First-principles data

Calculations on Ni3Pt in P63/mmc with EAM (force field) yield a unit cell volume (Z = 2) of 91.41 Å³ and a volume per atom of 11.43 Å³. Calculations on Sr2NbO4 in I4/mmm with r2SCAN yield a unit-cell volume (14 atoms) of 204.1 Å³. Calculations on BaV2F6 in P63/mmc with r2SCAN+U yield a unit-cell volume (Z = 2) of 292.1 Å³. With r2SCAN, we obtain for Pd7TlH in F-43m a unit cell volume of 511.9 Å³ and a number of formula units Z of 4. With r2SCAN+rVV10, we obtain for Ba3InSe4Br in I4/mcm a volume of the unit cell of 1125 Å³ and a number of formula units Z of 4. Calculations on AlSiTe3 in P-31m with r2SCAN+rVV10+SOC yield a unit-cell volume (10 atoms) of 291.9 Å³ and a volume per atom of 29.19 Å³. With PET-OMat-S (machine-learned potential), we obtain for HfWSi4 in Amm2 a cell volume (12 atoms) of 182.5 Å³. With r2SCAN+rVV10, we obtain for Na16Li4H2(CH3)(CN2)8(NH2) in P1 a volume of the unit cell of 630.7 Å³ and a number of formula units Z of 1. With r2SCAN, we obtain for TaP in P-6m2 a unit cell volume of 31.61 Å³ and a number of formula units Z of 1. With PET-OMat-S (machine-learned potential), we obtain for Ca2Pt2CoNiP4 in C222 a cell volume V (Z = 2) of 314.8 Å³. Calculations on NaBa4As3O in I4/mcm with r2SCAN+rVV10 yield a unit cell volume (Z = 4) of 1072 Å³. With r2SCAN+rVV10, we obtain for HfSiF8 in P2_1 a unit cell volume (Z = 8) of 1074 Å³ and a volume per atom of 13.42 Å³. With PBE, we obtain for DyNi10Si2 in P4/nmm a volume of the unit cell of 310.4 Å³ and a number of formula units Z of 2. Calculations on IrAg2CuAl4 in P3m1 with SevenNet-0 (machine-learned potential) yield a volume of the conventional unit cell of 128.2 Å³ and a number of formula units Z of 1. Calculations on hexagonal VB2 with LAK yield a volume of the unit cell (3 atoms) of 23.67 Å³. With PBEsol, we obtain for Ga2AlBSb4 in P-42m a unit cell volume (8 atoms) of 206.5 Å³ and a volume per atom of 25.81 Å³. Calculations on SnZr2N4 in Imma with PET-MAD-S 1.6 (machine-learned potential) yield a unit cell volume (Z = 4) of 376.2 Å³ and a volume per atom of 13.44 Å³. With PBEsol, we obtain for Pb2NbN3 in C2/c a conventional cell volume (Z = 8) of 871.8 Å³. With SevenNet-l3i5 (machine-learned potential), we obtain for Ba3TaNbTiO9 in P3m1 a unit cell volume of 209.3 Å³ and a number of formula units Z of 1. With PBE, we obtain for GaAl5As6 in Cm a unit cell volume of 567.7 Å³, a number of atoms in the cell of 24 and a volume per atom of 23.65 Å³. Calculations on KGdCu2O4 in P4/mmm with r2SCAN+U+rVV10 yield a cell volume (8 atoms) of 104.3 Å³. With HSE06, we obtain for CoB in Cmcm a conventional cell volume of 60.00 Å³ and a number of formula units Z of 4. With PBE, we obtain for PbCd2SSe2 in P-3m1 a conventional cell volume of 147.4 Å³ and a number of atoms in the cell of 6. Calculations on Y2Al3N5 in Immm with PET-MAD-S 1.6 (machine-learned potential) yield a unit cell volume of 222.6 Å³, a number of atoms in the cell of 20 and a volume per atom of 11.13 Å³.